{"formula": "ilmenite-type LiNbO₃", "xc": "DFT (PBEsol)", "volume of the unit cell (hexagonal axes, Z = 6) [Å³]": 331.3, "volume per atom [Å³]": 11.04}
{"formula": "tetragonal AlInN₂", "sg": "P4/mmm, tetragonal", "xc": "PET-OMAD-S (machine-learned potential)", "conventional cell volume [Å³]": 42.80, "number of formula units Z": 1, "volume per atom [Å³]": 10.70}
{"formula": "PbSn4Te5", "sg": "R-3m", "xc": "DFT (PBEsol)", "volume of the unit cell (hexagonal axes) [Å³]": 946.4, "number of formula units Z": 3}
{"formula": "triclinic ordered AgAlS₀.₅Te₁.₅", "sg": "P1, triclinic", "xc": "PET-OMat-S (machine-learned potential)", "cell volume V [Å³]": 229.7, "number of atoms in the cell": 8}